Computed values

We ran r2SCAN meta-GGA on the (010) surface of Cs2KRh(CN)6 [P21/c] (ending in N over CN and C) and found that its surface energy σ is 0.23 J m⁻². When rhombohedral Ag3Mn3VTe8 [R-3m, no. 166] is calculated with r2SCAN meta-GGA, the net magnetic moment μ is 0.89 μ_B/atom. We ran r2SCAN meta-GGA on rhombohedral Sc3Co8Al [R3m, no. 160] and found that its Al local moment is -0.04 μ_B. When aluminate sodalite Ca4Al6O12Te is calculated with r2SCAN meta-GGA, the net magnetic moment μ is 0.00 μ_B/atom. We ran r2SCAN meta-GGA on Mn3Al4 [Immm] and found that its V/N is 14.4 Å^3/atom. We ran r2SCAN+rVV10 on tetragonal CoSe [P4/nmm] and found that its lightness (L*) is 67, its color coordinate a* is 4, its b* is -1 and its C* is 4. When hexagonal La2Ga3Al3 [P-6m2, no. 187] is calculated with r2SCAN meta-GGA, the formation energy from the elements is -0.58 eV/atom. We ran HSE06+D3 on rock-salt zinc monoselenide and found that its density is 6.64 g/cc and its formation energy with respect to competing phases is 249 meV/atom. In experiments on ZnSe (F-43m), the density is 5.27 g/cm³ (300 K). When orthorhombic La2Mg4NiRh [Amm2, no. 38] is calculated with r2SCAN meta-GGA, the unscreened free-carrier plasma energy ħω_p is 3.31 eV, the minimum unscreened ħω_p over polarizations is 2.46 eV, the lowest plasmon energy is 11.47 eV, the negative of the ratio of the real to the imaginary part of the permittivity at 633 nm is 0.10, the percentage of solar radiation absorbed by an opaque slab is 40 % and the visible light transmittance of a 10 nm film is 23 %. We ran r2SCAN meta-GGA on hexagonal Al7C3N3 [P6_3mc, no. 186] and found that its pressure coefficient dω/dp of the highest optical phonon is 4.7 cm-1/GPa, its γi of the highest-frequency mode is 0.98, its lowest Grüneisen parameter among modes from 50 cm-1 upward is -0.24 and its volumetric elastic modulus is 181 GPa. We ran r2SCAN meta-GGA on orthorhombic Hf2PdPt [Amm2, no. 38] and found that its formation energy from the elements is -0.96 eV/atom. We ran r2SCAN with HSE06 band edges on S vacancy in CaCu2S2 [P-3m1] and found that its emission bandwidth at room temperature for hole capture by a center of charge -1 is 0.47 eV. When trigonal ZrNbWN3 [P-3m1, no. 164] is calculated with DFT (PBEsol), the lowest ω_opt(Γ) (< 0 if imaginary) is 52.04 cm⁻¹, the phonon-limited basal-plane resistivity at room temperature is 51.33 micro-ohm cm, the 300 K lattice-scattering resistivity along c is 88.18 micro-ohm cm, the λ is 0.777 and the electron MFP at room temperature is 3.204 nm. We ran r2SCAN meta-GGA on monoclinic Au3GeSb [C2/m, no. 12] and found that its DOS at EF is 0.30 per eV per atom. We ran HSE06 hybrid DFT on Ca4SeS3 [P2/c] and found that its calculated Eg is 3.25 eV. We ran r2SCAN+U shifted to the HSE06 gap on monoclinic CsLiCeBr5 [C2/c, no. 15] and found that its refractive index n for 589 nm light polarised at 9° to the c axis is 1.61, its refractive index at 589 nm nearly parallel to a* is 1.62 and its real part of the refractive index for E ∥ b at 589 nm is 1.63. We ran mBEEF on rhombohedral RbBa2AgBr6 [R3, no. 146] (remark: doubtful: it includes the strain energy of another functional's geometry) and found that its formation energy from the elements is -2.03 eV/atom. When LaTi2Al20 [Fd-3m] is calculated with r2SCAN0, the formation energy from the elements is -0.29 eV/atom. When Zn_In in hexagonal Mg4Pt2InAl [P-6m2, no. 187] (1 in 4) is calculated with r2SCAN meta-GGA (remark: doubtful), the DOS near EF (about ±0.4 eV) is 0.311 states/eV per atom. We ran PET-OMat-S (machine-learned potential) on tetragonal MnIrCoAl [P4/nmm, no. 129] (+2.4% uniaxial strain along [001], other dimensions held) and found that its total energy per atom referenced to zero strain is 5.659 meV/atom and its uniaxial stress σ (positive in tension) is 5.624 GPa. When Pt2CoAl3 [P4/mmm] is calculated with optB88-vdW, the DOS near EF (about ±0.2 eV) is 0.611 states/eV per atom. We ran r2SCAN meta-GGA on hexagonal ThRhSn [P-62m, no. 189] and found that its average partial charge on thorium by Bader partitioning is 1.66 e, its average partial charge on rhodium by Bader partitioning is -1.38 e and its average partial charge on tin by Bader partitioning is -0.28 e. When Sr3V4O12 [Im-3m] (double counting: following, bands: pbesol, kelvin: 600) is calculated with PBEsol+DMFT at 600 K, the proportion of states on the magnetic ions at the poorer edge of the DMFT band gap, defined as 0 if the gap is absent or set by a broad band is 0.00 %. We ran r2SCAN+rVV10 on triclinic C6H6Cl2HgN2O [P-1, no. 2] and found that its occupation n_2p per N atom is 3.4, its centroid of the occupied N 2p PDOS (E_VBM = 0) is -4.32 eV, its occupation n_1s per H atom is 0.6, its centroid of the occupied H 1s PDOS (E_VBM = 0) is -5.88 eV, its occupation n_3p per Cl atom is 5.6 and its centroid of the occupied Cl 3p PDOS (E_VBM = 0) is -1.32 eV. When TaNb3CN3 [P3m1] is calculated with DFT (PBEsol), the V/N is 13.0 Å^3/atom. When K3Gd(C2O4)3·3H2O [P-1] is calculated with r2SCAN+rVV10 shifted to the HSE06 gap, the direct optical absorption onset E_onset at 1 μm⁻¹ is 5.22 eV, the calculated absorption onset relative to the band gap is 0.32 eV, the direct optical absorption onset E_onset at 10 μm⁻¹ is 6.33 eV, the direct absorption coefficient at 589 nm is 0.00 per μm and the ideal PCE at 0.5 μm absorber thickness (direct transitions only) is 0.0 %. We ran r2SCAN meta-GGA on cubic FrTaN2 [Fd-3m, no. 227] and found that its m*_DOS (electrons) is 0.77 m_0, its effective conduction band density of states (300 K) is 1.7e+19 per cm³, its ΔE to next CB is 0.00 eV, its hole effective mass is 0.58 m_0, its valence-band density-of-states effective mass is 4.2 m_0 and its effective valence band density of states (300 K) is 2.2e+20 per cm³. We ran DFT (PBEsol) on L12 PtPd3 (-3% biaxial strain in the (001) plane) and found that its lowest ω_opt(Γ) (< 0 if imaginary) is 129.3 cm⁻¹. When Nb2AuAl [I4/mmm] is calculated with r2SCAN meta-GGA, the occupation n_4d per Nb atom is 4.4, the barycentre of the filled part of the Nb 4d band referenced to the Fermi energy is -1.97 eV, the occupation n_5d per Au atom is 9.4, the barycentre of the filled part of the Au 5d band referenced to the Fermi energy is -5.44 eV, the occupation n_3p per Al atom is 2.3 and the barycentre of the filled part of the Al 3p band referenced to the Fermi energy is -3.11 eV. We ran r2SCAN meta-GGA on the NbRh/GaN(000-1) interface and found that its interfacial energy per unit area (γ_int) is 0.80 J m⁻². We ran r2SCAN meta-GGA on tetragonal Ba2TaNb4O9 [P4/mmm, no. 123] and found that its V/N is 13.4 Å^3/atom. We ran r2SCAN meta-GGA on a-W-Si-P (20 at.% Si and 10 at.% P, balance W) (remark: a learned potential made the glass) and found that its Kubo-Greenwood resistivity at room temperature is 177 micro-ohm cm.